Formula  Symmetry  Functional  Re εr at 633 nm wavelength  Imaginary part of the dielectric function at 633 nm
Nb₃Pt₂Rh₃  Pmmm  DFT (r2SCAN)  -3.9  39